According to DFT-r2SCAN, V3Ru4Cu (space group R-3m, rhombohedral) has a modulus of rigidity of 108 GPa, a Young's modulus of 285 GPa, a Poisson ratio of 0.32, a D_calc of 9.81 g/cm3, a bulk modulus (K) of 266 GPa and an A^U of 0.19.

At the PET-MAD-S 1.6 (machine-learned potential) level, MoPt3 (space group P4/mmm, tetragonal) shows an E_form of -0.25 eV per atom.

According to DFT-r2SCAN, β-SiC has a modulus of rigidity of 203 GPa and a Young's modulus of 469 GPa. In experiments on it, the shear modulus is 168.3 GPa (β, cubic) and the Young's modulus is 400 GPa (β, ceramic).

According to DFT-r2SCAN, Pd2Pt4Au (space group C2/m, monoclinic) has an unscreened plasma frequency of 4.80 eV, a r.m.s. Fermi speed of 2.99 ×10⁵ m/s, a λ × ρ_0 of 8.11 ×10⁻¹⁶ Ω m², a minimum plasma energy ħω_p of 4.20 eV, a plasma frequency along the direction where it is highest of 5.21 eV and a resistivity scaling figure of merit ρλ for the best axis of 7.22 ×10⁻¹⁶ Ω m².

At the DFT-r2SCAN level, Zr3AuAl3Ge2 (space group P-62m, hexagonal) shows a modulus of rigidity of 44.0 GPa, a Young's modulus of 119 GPa, a Poisson ratio of 0.35, a D_calc of 7.20 g/cm3, a bulk modulus (K) of 130 GPa and an A^U of 1.7.

At the r2SCAN+rVV10 level, C7H9N (space group C2/c, monoclinic) shows an average electron effective mass of 1.70 m_e.

According to r2SCAN+rVV10, La4AsN2Te2 (space group C2/m, monoclinic) has a ⟨q_Bader⟩(La) of 1.76 e, a ⟨q_Bader⟩(As) of -1.31 e, a ⟨q_Bader⟩(N) of -1.66 e and a ⟨q_Bader⟩(Te) of -1.22 e.

According to DFT-r2SCAN, Co2Sn3 (space group P6_3/mmc, hexagonal) has a bulk resistivity times mean free path along the axis where the product is largest of 172 ×10⁻¹⁶ Ω m².

According to DFT-r2SCAN, CsAlS3 (space group Cc, monoclinic) has a non-SOC r2SCAN band gap of 2.83 eV.

At the DFT-r2SCAN level, HfZr2Ni4P4 (space group Pm) shows an average volume per atom of 14.6 A^3/atom.

According to DFT-r2SCAN, Zn2GaO2N (space group Cmc2_1, orthorhombic) (T = 300 K) has a percentage ratio of third-order to harmonic forces under classical thermal sampling of 18, a percentage contribution of four-phonon processes to the scattering of heat-carrying phonons of 8 and a percentage of lattice thermal conductivity from wave-like tunnelling of 1.

At the r2SCAN+rVV10 level, CsRbTlSb (space group Imm2, orthorhombic) shows an electron effective mass m_e* along the a direction of 0.53 m_e, an electron effective mass along [001] of 0.72 m_e and an effective mass of electrons along the crystallographic b axis of 1.1 m_e.

According to DFT-r2SCAN, Ag3AsSe3 (space group R3c, rhombohedral) has an average electron effective mass of 0.44 m_e.

At the r2SCAN + SOC level, free holes in Nb2Ru3Sn2 (space group R3m, rhombohedral) (remark: The undoped crystal's own electrons and holes change the coefficient by 10 μV/K or more up to 10¹⁸ per cm³ at 300 K, up to 10¹⁹ at 600 K and up to 10²⁰ at 900 K, and the second set's often at heavier doping and lower temperature too. Those values, of which some even have their sign reversed, hang on the gap, and on giving electrons and holes the same relaxation time. HSE06 gives these bands a gap of 0.69 eV) shows a maximum PF/τ at room temperature of 14 ×10¹⁰ W/(m K² s), a maximum PF/τ at 600 K of 37 ×10¹⁰ W/(m K² s) and a maximum PF/τ at 900 K of 62 ×10¹⁰ W/(m K² s).

According to r2SCAN+rVV10, Li2CeSnCl8 (space group P-1) has a hull distance of 128 meV per atom, a cohesive energy per atom of 3.71 eV per atom, a D_calc of 2.90 g/cm3 and a SOC-corrected formation energy of -1.915 eV per atom.

At the r2SCAN+rVV10 level, Ge4SeS3 (space group P-1, triclinic) shows a nearest-neighbour bond length d(Ge–S) of 2.41 Å and a nearest-neighbour bond length d(Ge–Se) of 2.54 Å.

At the r2SCAN+rVV10 level, BaLaGaSe4 (space group P2_1/m, monoclinic) shows an average electron effective mass of 0.61 m_e.

According to DFT-r2SCAN, HfIrGa5 (space group P4/mmm) has a bulk modulus B of 126 GPa.

At the r2SCAN+rVV10 level, Fm-3m NbN(100) on P-1 Ca2V2O7(100) (remark: this method failed a lab check: work of separation) shows a work of separation of 1.92 J/m².

At the DFT-r2SCAN level, Pd2MnSn (space group Fm-3m, cubic) shows an E_form of -0.53 eV per atom.

According to r2SCAN+rVV10 with HSE06 band edges, the point defect Mg_Er in Cs2NaErCl6 (space group Fm-3m, cubic) (remark: further charges may be stable) has a full width at half maximum of the emission band at room temperature for electron capture at charge 0 of 0.75 eV.

At the r2SCAN+rVV10 level, Rb3Ac2PuSe6 (space group C2/m, monoclinic) shows a width of the fully spin-polarized energy window below the VBM of 1.07 eV and an energy separation between the spin-up and spin-down conduction band minima of 0.81 eV.

At the DFT-HSE06 level, RbLiZnF6 (space group P312, trigonal) (remark: doubtful: a missing or small moment may come from starting with too little spin, or none) shows a lowest zone-center optical phonon frequency (negative if imaginary) of -441.9 1/cm.

According to DFT-r2SCAN, Fr3PbHg2F9 (space group P-3m1) has an average electron effective mass of 0.47 m_e.